{"compound": "Li₃Ga(BO₃)₂", "space_group": "P1̄", "system": "at 300 K", "method": "r2SCAN", "median speed (heat carriers along the worst direction) [km/s]": 1.8, "median lifetime (heat carriers along the worst direction) [ps]": 9.1}
{"compound": "Co₂Al₄O₉", "space_group": "P3̄c1", "system": "temperature: 300", "method": "r2SCAN", "lattice thermal conductivity in its best direction at 300 K by the Boltzmann equation in r2SCAN [W/(m K)]": 29.57, "mean lattice thermal conductivity with one isotope of each element at 300 K by the Boltzmann equation in r2SCAN [W/(m K)]": 29.37, "share of the heat-carrying phonons' scattering that is by four-phonon collisions at 300 K by the Boltzmann equation in r2SCAN [%]": 1.8, "free path beyond which half of the heat is carried at 300 K by the Boltzmann equation in r2SCAN [nm]": 85.1, "lattice thermal conductivity along a at 300 K by the Boltzmann equation in r2SCAN [W/(m K)]": 29.57, "lattice thermal conductivity along b at 300 K by the Boltzmann equation in r2SCAN [W/(m K)]": 29.57}
{"compound": "GeCl₂Br₂", "space_group": "C2/c", "system": "at 1.5 GPa", "method": "HSE06+D3", "volume [Å³ per atom]": 29.4}
{"compound": "Zr2MoRu5B2", "space_group": "P4/mbm", "method": "r2SCAN", "resistivity times mean free path along worst axis [×10⁻¹⁶ Ω m²]": 39.1}
{"compound": "Fm-3m ZrN(100) on I41/amd ZrSiO4(110)", "method": "r²SCAN+rVV10 with HSE06 band edges", "remark": "this method failed a lab check: a barrier's change between two metals on one substrate", "electron barrier [eV]": 1.29, "hole barrier [eV]": 5.20}
{"compound": "TlFeF₃", "space_group": "Cmmm", "method": "r²SCAN+U", "electrons per atom (filled shells, F 2p)": 5.7, "band centre from the valence band top (filled shells, F 2p) [eV]": -4.98}
{"compound": "Zr₂VAl₃", "space_group": "P6₃/mmc", "method": "r2SCAN", "theoretical band gap [eV]": 0.00}
{"compound": "Li₈Zn₂Ge₃", "space_group": "R3̄c", "method": "r2SCAN", "states at the Fermi level [per eV per atom]": 0.098}